Computed values

[r2SCAN+rVV10] orthorhombic Na2AuSb (space group No. 63): magnetic moment per formula unit = 0.00 μB
[r2SCAN] monoclinic Zr2TaBC2 (space group No. 12): M_tot per f.u. = 0.00 Bohr magnetons
[r2SCAN+U] orthorhombic Ba2Co2O5 (space group No. 74): total magnetic moment = 0.00 μB per formula unit
[PBEsol] trigonal MnNiCl6 (space group No. 162) (remark: another spin order may be lower): magnetic moment = 5.00 μB/formula unit
[LMBJ] tetragonal Cs2MnCl4 (space group No. 139) (remark: not the ground state): total magnetic moment = 5.00 μB/formula unit
[r2SCAN+rVV10] orthorhombic BiV3O9 (space group No. 20): magnetic moment = 0.00 μB/formula unit
[r2SCAN] Zr16Co2As17 (space group P-3m1) (remark: the magnetic order is undecided): total magnetic moment per formula unit = 0.00 μB
[PBEsol] SmNi2Sb2 (space group P4/nmm) (remark: not the ground state): net magnetic moment = 5.68 μB per formula unit
[r2SCAN+U] triclinic Li5Co2MnO8 (space group No. 2): magnetic moment = 0.00 μB per formula unit
[r2SCAN] Ti4Co4Be2Si5 (space group I4/mmm): total magnetic moment = 0.00 μB per formula unit
[r2SCAN] CuAu-I-type MnPd: total spin moment per formula unit = 0.00 μB
[PBEsol] hexagonal ZrHgZn (space group No. 194): total magnetic moment = 0.00 μB per formula unit